Si, pair made of substitutional B and substitutional Te / HSE06 / pairing energy (positive means attraction) for Fermi energy at the valence band edge 0.92 eV / pairing energy (positive means attraction) for Fermi energy at mid-gap 0.92 eV / pairing energy (positive means attraction) for Fermi energy at the conduction band edge 0.48 eV / pairing energy (positive means attraction) for neutral defects 1.62 eV
α-quartz GeO2, pair made of P substituting for Ge and the O vacancy / PBE0 (remark: P_Ge–v_O(+3) has rearranged away from the named sites; P_Ge–v_O(+3) may not be converged) / pairing energy (positive means attraction) for (P(Ge)-V(O))^{3+} from P(Ge)^{+} + V(O)^{2+} -0.97 eV
quartz (SiO2) [P3221, #154], pair made of C substituting for O and interstitial K / r2SCAN / pairing energy (positive means attraction) for (C(O)-K(i))^{+} from C(O)^{0} + K(i)^{+} 0.22 eV / pairing energy (positive means attraction) for (C(O)-K(i))^{0} from C(O)^{-} + K(i)^{+} 1.86 eV / pairing energy (positive means attraction) for (C(O)-K(i))^{-} from C(O)^{2-} + K(i)^{+} 3.36 eV
ZnO, pair made of S substituting for O and the Zn vacancy / HSE06 (remark: S_O–v_Zn(+4) can rearrange into a lower defect; S_O–v_Zn(+4) may not be converged; S_O–v_Zn can rearrange into a lower defect; the host may rearrange around S_O(+2)) / pairing energy (positive means attraction) for (S(O)-V(Zn))^{4+} from S(O)^{2+} + V(Zn)^{+} + h⁺ 5.70 eV
alpha-BeO, pair made of Li substituting for Be and the O vacancy / HSE06 (remark: some electrons of Li_Be–v_O(-4) may be the host's own; Li_Be–v_O(-4) has rearranged away from the named sites; Li_Be–v_O(-4) may not be converged; some electrons of v_O(-4) may be the host's own; v_O(-4) has rearranged away from the named sites; v_O(-4) may not be converged; the host may rearrange around v_O(-4)) / pairing energy (positive means attraction) for Fermi energy at the conduction band edge -2.17 eV
C [Fd-3m, #227], pair made of substitutional Al and a native C interstitial / HSE06 (remark: the host may rearrange around Al_C–C_i(-3)) / pairing energy (positive means attraction) for (Al(C)-C(i))^{3-} from Al(C)^{-} + C(i)^{2-} 2.26 eV
α-Al2O3, pair made of C substituting for O and N substituting for O / HSE06 / pairing energy (positive means attraction) for (C(O)-N(O))^{0} from C(O)^{0} + N(O)^{0} 2.22 eV
monoclinic ZrO2 [P21/c, #14], pair made of C substituting for O and Ca substituting for Zr / PBE0 / pairing energy (positive means attraction) for (C(O)-Ca(Zr))^{-} from C(O)^{+} + Ca(Zr)^{2-} 0.87 eV / pairing energy (positive means attraction) for (C(O)-Ca(Zr))^{2-} from C(O)^{0} + Ca(Zr)^{2-} 0.24 eV / pairing energy (positive means attraction) for (C(O)-Ca(Zr))^{4-} from C(O)^{2-} + Ca(Zr)^{2-} -1.39 eV
AlN, pair made of Be substituting for Al and Mg substituting for Al / r2SCAN / pairing energy (positive means attraction) for (Be(Al)-Mg(Al))^{0} from Be(Al)^{0} + Mg(Al)^{0} 0.10 eV / pairing energy (positive means attraction) for (Be(Al)-Mg(Al))^{-} from Be(Al)^{0} + Mg(Al)^{-} 0.12 eV / pairing energy (positive means attraction) for (Be(Al)-Mg(Al))^{2-} from Be(Al)^{-} + Mg(Al)^{-} -0.55 eV
zircon-type HfSiO4, pair made of Ti substituting for Hf and interstitial H / HSE06 / pairing energy (positive means attraction) for Fermi energy at the valence band edge 0.15 eV / pairing energy (positive means attraction) for Fermi energy at mid-gap 0.54 eV / pairing energy (positive means attraction) for Fermi energy at the conduction band edge -0.46 eV / pairing energy (positive means attraction) for neutral defects 3.02 eV
wurtzite GaN [P63mc], B on Ga's site next to Ca on Ga's site / HSE06 / pairing energy (positive means attraction) for Fermi energy at the valence band edge 0.90 eV / pairing energy (positive means attraction) for Fermi energy at mid-gap 0.38 eV / pairing energy (positive means attraction) for Fermi energy at the conduction band edge 0.38 eV / pairing energy (positive means attraction) for neutral defects 0.93 eV
cubic Y2O3, pair made of the Y vacancy and interstitial H / HSE06 / pairing energy (positive means attraction) for Fermi energy at mid-gap 1.95 eV / pairing energy (positive means attraction) for Fermi energy at the conduction band edge -0.91 eV / pairing energy (positive means attraction) for neutral defects 4.62 eV
ordered Hf0.5Zr0.5O2 [Pc, #7], pair made of Sc substituting for Hf and W substituting for Hf, ordered alloy / PBE0 / pairing energy (positive means attraction) for (Sc(Hf)-W(Hf))^{2+} from Sc(Hf)^{0} + W(Hf)^{2+} 0.16 eV / pairing energy (positive means attraction) for (Sc(Hf)-W(Hf))^{+} from Sc(Hf)^{-} + W(Hf)^{2+} 0.43 eV / pairing energy (positive means attraction) for (Sc(Hf)-W(Hf))^{0} from Sc(Hf)^{-} + W(Hf)^{+} 0.23 eV / pairing energy (positive means attraction) for (Sc(Hf)-W(Hf))^{-} from Sc(Hf)^{-} + W(Hf)^{0} 0.03 eV / pairing energy (positive means attraction) for (Sc(Hf)-W(Hf))^{2-} from Sc(Hf)^{-} + W(Hf)^{-} -0.07 eV
GaAs, pair made of Se substituting for As and Te substituting for As / r2SCAN / pairing energy (positive means attraction) for (Se(As)-Te(As))^{2+} from Se(As)^{+} + Te(As)^{+} -0.27 eV
monoclinic HfO2 [P21/c, #14], pair made of C substituting for O and In substituting for Hf / r2SCAN (remark: the host may rearrange around C_O–In_Hf(+5); the host may rearrange around C_O(+6); C_O(+6) may not be converged) / pairing energy (positive means attraction) for (C(O)-In(Hf))^{5+} from C(O)^{6+} + In(Hf)^{-} 1.89 eV
h-BN, pair made of Al substituting for B and B on the N site / HSE06 (remark: some electrons of Al_B(-2) may be the host's own) / pairing energy (positive means attraction) for Fermi energy at the conduction band edge -0.21 eV